Crystal; Symmetry; Theory; Result
double perovskite Ba2CoMoO6; -; SevenNet-0 (machine-learned potential); "unit cell volume (Z = 4) 553.9 Å³; volume per atom 13.85 Å³"
Cu2AlGaSe2Te2; C2; PET-OMAD-S (machine-learned potential); "unit-cell volume 385.3 Å³; number of formula units Z 2; volume per atom 24.08 Å³"
UCrC2; Pnma; r2SCAN; "unit cell volume 187.5 Å³; number of formula units Z 4"
Pt2CdZn; Pmmm; PET-OMAD-S (machine-learned potential); cell volume V (4 atoms) 61.55 Å³
La3Ni2N3P2; I4/mmm; r2SCAN; "unit cell volume (Z = 2) 309.6 Å³; volume per atom 15.48 Å³"
calcite-type aluminum orthoborate; -; r2SCAN; "cell volume (hexagonal axes) 237.0 Å³; number of formula units Z 6"
BaAl2ZrO6; R32; PBEsol; unit cell volume (hexagonal axes, 30 atoms) 325.3 Å³
Sc2TiCo2; C2/c; r2SCAN; unit cell volume (Z = 4) 329.8 Å³
TiVGe4; F222; HISS; "conventional cell volume 351.2 Å³; number of atoms in the cell 24; volume per atom 14.63 Å³"
YAgSeTe; C2/m; PBEsol; "unit-cell volume 417.3 Å³; number of formula units Z 4"
dipotassium diselenide; P63/mmc; PET-OMAD-S (machine-learned potential); "unit cell volume 261.5 Å³; number of atoms in the cell 8"
MgCdSe2; P3m1; r2SCAN; "volume of the conventional unit cell 330.7 Å³; number of formula units Z 3"
SrMoF6; Fm-3m; PBEsol; "cell volume (32 atoms) 657.5 Å³; volume per atom 20.55 Å³"
Au2AgZn4; R-3m; r2SCAN; "unit-cell volume (hexagonal axes, Z = 3) 347.9 Å³; volume per atom 16.57 Å³"
In3Se2S2; C2/m; r2SCAN+rVV10; "unit cell volume 329.0 Å³; number of atoms in the cell 14; volume per atom 23.50 Å³"
Ba3Sr4O7; Immm; HSE06; unit cell volume (Z = 2) 528.9 Å³
SiBiP; P3m1; r2SCAN+rVV10; conventional cell volume (Z = 1) 74.25 Å³
Cs3BrI2; P-3m1; PBEsol; "cell volume 315.6 Å³; number of formula units Z 1"
Rh2Cu5; C2/c; PBEsol; "unit cell volume (Z = 4) 338.7 Å³; volume per atom 12.10 Å³"
HfNb4N5; I4/mmm; PBE; "conventional cell volume 220.5 Å³; number of formula units Z 2; volume per atom 11.03 Å³"
Li3DySe3; R-3; r2SCAN; cell volume (hexagonal axes, Z = 6) 925.3 Å³
TiW2; P-3m1; MACE-MPA-0 (machine-learned potential); "conventional cell volume 48.27 Å³; number of atoms in the cell 3; volume per atom 16.09 Å³"
D022 tantalum trialuminide; -; PBEsol; "unit-cell volume (Z = 2) 124.7 Å³; volume per atom 15.58 Å³"
La2AgCu; P4/mmm; r2SCAN+SOC; "cell volume 103.6 Å³; number of formula units Z 1"